Simulation summary

Task: estimate the r²SCAN+rVV10 result for Th₅Sn₄ (#193).
Answer: B_0 82 GPa

Q: What does r²SCAN give for CaBi₂Te₄ (#166)?
A: The B_0 is 22 GPa.

Task: estimate the r²SCAN+rVV10 result for VC (#194).
Answer: B_0 325 GPa

Task: estimate the r²SCAN result for Ru₂B₃ (#194).
Answer: B_0 316 GPa